formula  space group  case  functional  electron peak velocity v_peak [10⁷ cm/s]  applied field needed to bring electrons to 90% of their highest drift velocity [kV/cm]  electron drift velocity reduction from E_peak to 2E_peak [%]  electron drift velocity vd at E = 100 kV/cm [10⁷ cm/s]  ensemble-averaged electron energy at a field strength of 100 kV/cm [eV]  electron v_avg from x = 0 to 50 nm under an applied field of 100 kV/cm [10⁷ cm/s]
CuAlS2  Pmc21  bands: hse06, direction: fastest, kelvin: 300, field: 100, length: 50  ensemble Monte Carlo (on r2SCAN's valleys corrected by HSE06)  1.55  45  14  1.44  0.288  1.86
BeAl2Se4  I-42m, No. 121  bands: r2scan, direction: fastest, kelvin: 300, field: 100, length: 50  Monte Carlo on r2SCAN's valleys  1.30  98  13  1.18  0.097  1.16